We ran PBEsol+DMFT on ScTi<sub>2</sub>As (space group Cmcm) and found that its electronic specific heat coefficient is 18.756 mJ/(mol K²).

We ran a learned potential, harmonic, on a structure that the potential relaxed and DFT didn't on TmZr<sub>2</sub>Te<sub>3</sub> (space group P-62m) (element: Te) and found that its ω<sub>upper</sub>/ω<sub>lower</sub> of the lowest phonon gap (MLIP, 1 if none) is 1, its zero-point vibrational energy (ZPVE) from a machine-learning interatomic potential is 25.4 meV/atom, its vibrational entropy at 298 K by a learned potential is 225.6 J/(mol K), its tellurium phonon band centre from a machine-learned interatomic potential is 133 cm-1 and its one-dimensional root-mean-square displacement of tellurium at 298 K (MLIP) is 0.074 Å.

When CoU2S5 (space group C2/c) is calculated with r²SCAN, the 50 K vibrational entropy is 32.0 J/(mol K), the 100 K vibrational entropy is 89.6 J/(mol K), the 200 K vibrational entropy is 190.4 J/(mol K), the 298 K vibrational entropy is 260.8 J/(mol K), the 600 K vibrational entropy is 395.2 J/(mol K) and the 1000 K vibrational entropy is 495.2 J/(mol K).

When LaRh<sub>2</sub>As<sub>2</sub> (space group I4/mmm) is calculated with r²SCAN, the ΔE<sub>hull</sub> is 77 meV/atom, the energy of cohesion is 5.10 eV per atom, the total density of states (TDOS) at E<sub>F</sub> is 0.90 per eV per atom, the unrenormalized Sommerfeld coefficient γ<sub>0</sub> is 10.60 mJ/(mol K²) and the ρ is 8.60 g cm⁻³.

We ran r²SCAN on SrCa<sub>2</sub>Ag<sub>3</sub> (space group P4/mmm) and found that its ΔE<sub>hull</sub> is 43 meV/atom, its energy of cohesion is 2.69 eV per atom, its total density of states (TDOS) at E<sub>F</sub> is 0.78 per eV per atom, its unrenormalized Sommerfeld coefficient γ<sub>0</sub> is 11.04 mJ/(mol K²) and its ρ is 5.13 g cm⁻³.

We ran r²SCAN, harmonic, at constant volume on Li7O2BrCl2 (space group I4/mmm) and found that its harmonic vibrational heat capacity at 298 K calculated with r2SCAN is 250 J/(mol K).

We ran r²SCAN on V<sub>2</sub>MoCo<sub>9</sub> (space group P4/mmm) and found that its ΔE<sub>hull</sub> is 98 meV/atom, its energy of cohesion is 4.75 eV per atom, its total density of states (TDOS) at E<sub>F</sub> is 0.50 per eV per atom, its unrenormalized Sommerfeld coefficient γ<sub>0</sub> is 14.0 mJ/(mol K²) and its ρ is 9.18 g cm⁻³.

We ran PET-OMAD-S (machine-learned potential) on L12 ZrPt<sub>3</sub> and found that its lowest ω<sub>opt</sub>(Γ) (< 0 if imaginary) is 118.2 cm-1, its orientation-averaged linear thermal expansion coefficient α<sub>L</sub>(300 K) is 8.891 ppm/°C, its mean Gruneisen parameter ⟨γ⟩ (300 K) is 2.327, its C<sub>p</sub> at 300 K is 98.12 J/(mol K) and its standard entropy at 298.15 K is 152.16 J/(mol K).

We ran r²SCAN+rVV10 on In4Bi5 (space group C2/m) and found that its ΔE<sub>hull</sub> is 82 meV/atom, its energy of cohesion is 2.54 eV per atom, its total density of states (TDOS) at E<sub>F</sub> is 0.54 per eV per atom, its unrenormalized Sommerfeld coefficient γ<sub>0</sub> is 11.52 mJ/(mol K²), its ρ is 9.01 g cm⁻³ and its ΔE<sub>f</sub> with SOC is 0.041 eV per atom.

When Sc<sub>6</sub>Pd<sub>5</sub>Ge (space group Immm) is calculated with r²SCAN, the ΔE<sub>hull</sub> is 28 meV/atom, the energy of cohesion is 4.93 eV per atom, the total density of states (TDOS) at E<sub>F</sub> is 0.60 per eV per atom, the unrenormalized Sommerfeld coefficient γ<sub>0</sub> is 16.8 mJ/(mol K²) and the ρ is 6.71 g cm⁻³.

When Ni<sub>3</sub>Rh (space group I4/mmm) is calculated with r²SCAN, the ΔE<sub>hull</sub> is 2 meV/atom, the energy of cohesion is 4.85 eV per atom, the total density of states (TDOS) at E<sub>F</sub> is 1.09 per eV per atom, the unrenormalized Sommerfeld coefficient γ<sub>0</sub> is 10.24 mJ/(mol K²) and the ρ is 10.06 g cm⁻³.

We ran r²SCAN+rVV10 on Hg2Tl2Te (space group R-3m) and found that its ΔE<sub>hull</sub> is 18 meV/atom, its energy of cohesion is 1.93 eV per atom, its total density of states (TDOS) at E<sub>F</sub> is 0.05 per eV per atom, its unrenormalized Sommerfeld coefficient γ<sub>0</sub> is 0.65 mJ/(mol K²), its ρ is 10.19 g cm⁻³ and its ΔE<sub>f</sub> with SOC is -0.139 eV per atom.

When Sc3SnC (space group Pm-3m) is calculated with r²SCAN, the orientation-averaged linear thermal expansion coefficient α<sub>L</sub>(300 K) is 8.202 ppm/°C, the mean Gruneisen parameter ⟨γ⟩ (300 K) is 1.353, the C<sub>p</sub> at 300 K is 110.50 J/(mol K) and the standard entropy at 298.15 K is 129.05 J/(mol K).

We ran PBEsol+DMFT on Ta₂MoCN₂ (space group Pm, no. 6) and found that its electronic specific heat coefficient is 2.268 mJ/(mol K²).

We ran r²SCAN+rVV10 on MgCdSeS (space group R3m) and found that its constant-volume heat capacity at 50 K is 30.0 J/(mol K), its constant-volume heat capacity at 100 K is 58.4 J/(mol K), its constant-volume heat capacity at 200 K is 84.4 J/(mol K), its constant-volume heat capacity at 298 K is 92.0 J/(mol K), its constant-volume heat capacity at 600 K is 97.6 J/(mol K) and its constant-volume heat capacity at 1000 K is 99.2 J/(mol K).

We ran PET-MAD, harmonic, on a structure that the potential relaxed and DFT didn't on Cu<sub>4</sub>GeO<sub>4</sub> (space group P4<sub>2</sub>/n) and found that its ω<sub>upper</sub>/ω<sub>lower</sub> of the lowest phonon gap (MLIP, 1 if none) is 1.04, its zero-point vibrational energy (ZPVE) from a machine-learning interatomic potential is 56.2 meV/atom and its vibrational entropy at 298 K by a learned potential is 240.3 J/(mol K).